First-principles data

K4Nb2S11 [Pca21] was studied in HSE06+D3, where its cell volume V equals 1657 Å³, its number of atoms in the cell equals 68 and its volume per atom equals 24.37 Å³.
SrCaLa2Rh [P4/mmm] was studied in HSE06, where its unit cell volume equals 190.4 Å³ and its number of formula units Z equals 1.